crystal	symmetry	theory	result
AgCs2At5	No. 69	r2SCAN+rVV10	average Bader charge of Cs 0.81 e; average Bader charge of Ag 0.21 e; average Bader charge of At -0.37 e
CeTeO5	C2/c	DFT (r2SCAN)	average Bader charge of Ce 2.50 e; average Bader charge of Te 3.51 e; average Bader charge of O -1.20 e
Sc3Co6P5	Pmmn	DFT (r2SCAN)	average Bader charge of Sc 1.62 e; average Bader charge of Co -0.08 e; average Bader charge of P -0.88 e
Sc4Nb2In3N3	C2/c	DFT (r2SCAN)	average Bader charge of Sc 1.58 e; average Bader charge of Nb 1.07 e; average Bader charge of In -0.93 e; average Bader charge of N -1.90 e
Na2K3RbI6	No. 12	r2SCAN+rVV10	average Bader charge of Rb 0.80 e; average Bader charge of K 0.82 e; average Bader charge of Na 0.88 e; average Bader charge of I -0.84 e
HgCu2GeSe2S2	No. 5	DFT (r2SCAN)	average Bader charge of Cu 0.49 e; average Bader charge of Hg 0.50 e; average Bader charge of Ge 1.15 e; average Bader charge of Se -0.56 e; average Bader charge of S -0.76 e
GaPd7As2	No. 139	DFT (r2SCAN)	average Bader charge of Pd -0.14 e; average Bader charge of Ga 0.68 e; average Bader charge of As 0.14 e
Cu6ScY5	No. 71	DFT (r2SCAN)	average Bader charge of Y 1.50 e; average Bader charge of Sc 1.49 e; average Bader charge of Cu -1.50 e
VTlCs2Se4	No. 121	r2SCAN+rVV10	average Bader charge of Cs 0.79 e; average Bader charge of Tl 0.52 e; average Bader charge of V 1.44 e; average Bader charge of Se -0.88 e
K2Hg2Br5	C2/m	r2SCAN+rVV10	average Bader charge of K 0.86 e; average Bader charge of Hg 0.55 e; average Bader charge of Br -0.56 e
Ga3Sc2Si2	No. 12	DFT (r2SCAN)	average Bader charge of Sc 1.46 e; average Bader charge of Ga -0.30 e; average Bader charge of Si -1.02 e
C8H8N18O8	No. 2	r2SCAN+rVV10	average Bader charge of C 1.44 e; average Bader charge of H 0.52 e; average Bader charge of O -0.47 e; average Bader charge of N -0.66 e
K3LiU3S8	R-3m	r2SCAN+rVV10	average Bader charge of K 0.82 e; average Bader charge of Li 0.91 e; average Bader charge of U 2.10 e; average Bader charge of S -1.21 e
SnZn5Ni6	No. 65	DFT (r2SCAN)	average Bader charge of Ni -0.26 e; average Bader charge of Zn 0.24 e; average Bader charge of Sn 0.36 e
Ca5In2As6	Pbam	r2SCAN+rVV10	average Bader charge of Ca 1.43 e; average Bader charge of In 0.58 e; average Bader charge of As -1.38 e
AlNiGe	No. 129	DFT (r2SCAN)	average Bader charge of Ni -1.02 e; average Bader charge of Al 1.87 e; average Bader charge of Ge -0.85 e